First-principles data

| compound | symmetry | theory | width of hyperbolic range [eV] | mean interband ε2 from 800 to 2500 nm |
|---|---|---|---|---|
| CaMg2Ga10 | Fmmm | r²SCAN | 0.00 | 74 |
| Sr2Mg5In5 | #47 | r²SCAN | 0.00 | 44 |